monoclinic ferrous chloride (FeCl₂) (No. 12), element: Fe; r2SCAN+U+V (U and V by linear response); r2SCAN+U+V max. site moment: 3.67 μB